orthorhombic SnTi3O (Cmcm) by r²SCAN+DMFT at 600 K with a fixed double counting, paramagnetic → paramagnet's gap by DMFT 0.0 eV, mass enhancement by DMFT 1.25, electronic heat capacity coefficient γ by DMFT, per formula unit 9.9 mJ/(mol K²), instantaneous local moment by DMFT 1.61 μB, lasting local moment by DMFT 0.16 μB
triclinic C26H24CuN6O6 (P-1) by r²SCAN+rVV10 → electron density of states mass 9.0 m_e, effective density of conduction states at 300 K 6.7e+20 per cm³, distance to the next conduction band of its spin 0.35 eV, distance to the conduction bottom of the other spin 0.36 eV, hole density of states mass 12 m_e, effective density of valence states at 300 K 1.1e+21 per cm³
BaScAgSe3 (Cmcm) by r²SCAN → lowest optical phonon at the zone centre (negative if imaginary) 43.20 cm⁻¹
orthorhombic WBi2O6 (Pca21), V_Bi center, Wyckoff position 4a (0.02, 0.08, 0) by r²SCAN with HSE06 band edges → transition level above valence band (+2/+1) 0.87 eV, transition level below conduction band (+2/+1) 2.48 eV, transition level above valence band (+1/-3) 1.26 eV, transition level below conduction band (+1/-3) 2.10 eV
(11-20)-oriented trigonal MgKSbCl6 surface (P312), 13.4 Å thin film by HSE → surface electron affinity 3.06 eV
orthorhombic MnHfSb (Pnma) by r²SCAN + spin-orbit coupling → magnetic anisotropy constant 0.81 MJ/m³, magnetic anisotropy energy 0.29 meV per magnetic atom
rhombohedral In2YCsI6 (R3) by r²SCAN → volume 49.7 Å³/atom
monoclinic W2InCuO8 (C2/c), O_i center, at the chemical potential limit most favorable to the defect by r²SCAN with HSE06 band edges (remark: further charges may be stable) → formation energy with Fermi level at valence band top (charge 0) 3.42 eV, formation energy with Fermi level at valence band top (charge -2) 4.02 eV
Sr2RuAlO6 (Fm-3m), +0.5% biaxial strain in the (001) plane by HSE12s (remark: not the ground state) → volume 11.2 Å³/atom
tetragonal Pt2Nb (I4/mmm) by r²SCAN → nearest neighbours (Pt–Pt) 2.74 Å, nearest neighbours (Nb–Pt) 2.77 Å
Sr4CaO5 (I4/m), electrons by HSE06 + spin-orbit coupling → Seebeck coefficient at 300 K (doping 1e+18 per cm³) -518 μV/K, Seebeck coefficient at 300 K (doping 1e+19 per cm³) -322 μV/K, Seebeck coefficient at 300 K (doping 1e+20 per cm³) -142 μV/K, Seebeck coefficient at 300 K (doping 1e+21 per cm³) -36 μV/K
rhombohedral AuPt2Si4 (R-3m) by r²SCAN → plasma frequency 5.36 eV, rms Fermi velocity 8.88 ×10⁵ m/s, resistivity times mean free path 15.6 ×10⁻¹⁶ Ω m², lowest plasma frequency 3.60 eV, highest plasma frequency 6.05 eV, resistivity times mean free path along best axis 12.5 ×10⁻¹⁶ Ω m²